Computed values

[GGA-PBEsol] Co1 Rh3 Ru2 (P3m1) (remark: another spin order may be lower): total spin moment = 1.50 μB per formula unit
[HLE17] copper(II) tantalate (CuTa2O6) (Cmmm) (remark: another spin order may be lower): total spin moment = 1.00 μB per formula unit
[HSE] In1 K1 Te2 (I4/mcm): total spin moment = 0.00 μB per formula unit
[r²SCAN] disodium oxide (Na2O) (Pnma): total spin moment = 0.00 μB per formula unit